Formula & Space group & Case & Method & Remark & Result \\
\hline
Sr$_{2}$ZnMoN$_{4}$ & Pmmn, No. 59 & - & r²SCAN + spin-orbit coupling & - & spin-orbit-induced spin splitting in the valence band 0.00 meV; coefficient α of the SOC-induced valence-band spin splitting 0.00 eV Å; spin-splitting energy ΔE (CB) 0.00 meV; k-linear conduction-band spin-splitting coefficient 0.00 eV Å \\
KRhBr$_{4}$ & C2/c, No. 15 & - & r²SCAN+rVV10 & - & effective electron mass at 5° to the a direction 1.4 m0; effective electron mass at 5° to the ab-plane normal 10 m0; electron m* (∥ b) 12 m0 \\
AuF2 & Cmce & +2% uniaxial strain along [001], other dimensions held & HISS & - & density of states within about 0.2 eV of the Fermi energy 0.305 states/eV per atom \\
HgCd$_{2}$ZnS$_{4}$ & Pmn2$_{1}$, No. 31 & - & derived from HSE06 and from an estimate of the branch point (r²SCAN) & - & shifted branch point energy E$_{BP}$ above the conduction band edge -0.30 eV \\
monoclinic AlNbO$_{4}$ & - & magnesium substituting for aluminum (Mg$_{Al}$) & r²SCAN with HSE06 band edges & further charges may be stable & unpaired electron number in the q = 0 state 1; unpaired electron number in the q = -1 state 0.00 \\
AgCu2F8 & I222 & - & r2SCAN & - & Curie temperature 7.2 K; T$_{MF}$ 10 K; Weiss constant θ 10 K; bandwidth of spin-wave excitations 7.9 meV; spin-wave stiffness constant D 23 meV Å²; A$_{ex}$ 0.07 pJ/m \\
RaLa$_{2}$ZnS$_{5}$ & I4/mcm, No. 140 & - & r²SCAN+rVV10 & - & average Ra Bader charge 1.55 e; average La Bader charge 1.91 e; average Zn Bader charge 0.93 e; average S Bader charge -1.26 e \\
amorphous ZrSiO$_{4}$ & - & germanium substituting for silicon (Ge$_{Si}$), site-to-site average & HSE06 & this method missed its lab check; a learned potential made the glass; only 3 of 6 sites gave a value & E$_{vert}$(+1→0) referenced to the valence band maximum 2.42 eV; vertical (Franck–Condon) +1 → 0 transition level below the CBM 3.18 eV \\
V$_{5}$Ge$_{3}$ & P6$_{3}$/mcm, No. 193 & -1% [1$\bar{1}$00] uniaxial strain & r2SCAN & doubtful & magnetic moment 0.28 μB per atom \\
RbBa$_{2}$Ni$_{2}$F$_{11}$ & I4/mmm, No. 139 & - & r²SCAN+U & - & average Rb Bader charge 0.95 e; average Ba Bader charge 1.74 e; average Ni Bader charge 1.72 e; average F Bader charge -0.72 e \\
fcc Au & - & uniaxial strain ∥ [110]: +3%, transverse dimensions constant & MACE-MPA-0 (machine-learned potential) & - & strain energy E$_{s}$ 7.473 meV/atom; σ (uniaxial, tension positive) 4.162 GPa \\
Ti$_{2}$Pd$_{3}$Ag & P4mm, No. 99 & - & r2SCAN & - & ε$_{2}$^inter(3 eV) 21; ε$_{2}$^inter(5 eV) 7.8 \\
PuMnAl$_{2}$ & Cmcm, No. 63 & - & r2SCAN & - & percentage of the positive CTE contribution offset by negative-Grüneisen modes at 300 K (r2SCAN) 0.00 %; direction-averaged CLTE at 300 K (full QHA with r2SCAN) 21.8 ×10⁻⁶ K⁻¹ \\
YGe/AlN(10$\bar{1}$0) Schottky junction & - & - & r²SCAN with HSE06 band edges & this method failed its lab check & Schottky barrier Φ$_{n}$ 2.29 eV; Schottky barrier Φ$_{p}$ 3.32 eV \\
Mg$_{2}$Rh$_{2}$AgZn$_{5}$ & P4/mbm, No. 127 & - & r2SCAN & - & V$_{zz}$(Ag) -0.94 ×10²¹ V/m²; asymmetry parameter of the electric field gradient at Ag 0.00 \\
Y$_{2}$InC & R$\bar{3}$m, No. 166 & - & r2SCAN & metallic, and in good metals electrons carry most of the heat & electronic part of the thermal conductivity at 300 K derived from the electrical resistivity via the W–F law 13 W/(m·K); B/G 2.72; longitudinal sound velocity 4.39 km s⁻¹; transverse sound velocity 2.18 km s⁻¹; v$_{m}$ 2.45 km s⁻¹; characteristic Debye temperature Θ 257 K; amorphous limit of the lattice thermal conductivity 0.60 W/(m·K) \\
La2AgSn3 & Fmmm & - & r2SCAN & - & R(450 nm) 48 %; R(550 nm) 49 %; R(633 nm) 53 %; R(650 nm) 53 % \\
TiNbTe4 & C2/m & - & r²SCAN+rVV10 & - & real part of the dielectric function at 633 nm 4.2; dielectric loss factor ε″ at 633 nm wavelength 7.0 \\
amorphous La$_{24.4}$Hf$_{8}$Sr$_{7.6}$O$_{60.1}$ & - & - & r²SCAN with HSE06's shift & a learned potential made the glass & computed optical band gap E$_{g}$ from the Tauc plot 4.994 eV; RI at 633 nm 2.028 \\
RaBaSe2 & R-3m & on the lattice of RaSrSe2 & HSE06 & - & lowest optical-branch frequency at the BZ center (negative for an imaginary mode) 72.19 cm^-1 \\
CuGaTeSe & I212121 & holes & HSE06 + spin-orbit coupling & - & Seebeck coefficient at 300 K and a carrier concentration of 1e+18 cm⁻³ 423 μV/K; Seebeck coefficient at 300 K and a carrier concentration of 1e+19 cm⁻³ 243 μV/K; Seebeck coefficient at 300 K and a carrier concentration of 1e+20 cm⁻³ 103 μV/K; Seebeck coefficient at 300 K and a carrier concentration of 1e+21 cm⁻³ 39 μV/K \\
CaCu$_{2}$F$_{12}$ & P$\bar{4}$m2, No. 115 & - & r²SCAN+rVV10 & - & E(VB) − E(VB−1) 0.00 eV \\
IrPt7 & Fm-3m & - & r2SCAN & - & ε$_{2}$^inter(0.5 eV) 149; ε$_{2}$^inter(0.75 eV) 69; ε$_{2}$^inter(1 eV) 46; ε$_{2}$^inter(1.25 eV) 37; ε$_{2}$^inter(1.5 eV) 31; ε$_{2}$^inter(2 eV) 22 \\
TiNiAs$_{2}$ & Pnma, No. 62 & - & r2SCAN & - & per-atom electron population of the occupied Ti(3d) states 3.0; occupied Ti 3d band center relative to the Fermi level -2.13 eV; per-atom electron population of the occupied Ni(3d) states 8.9; occupied Ni 3d band center relative to the Fermi level -2.25 eV; per-atom electron population of the occupied As(4s) states 1.6; occupied As 4s band center relative to the Fermi level -11.59 eV \\